Computed values

- PtAsP (P213): the RPA on a reaction (on r2SCAN's orbitals) energy given off on taking up O2 by the RPA 5.00 eV per molecule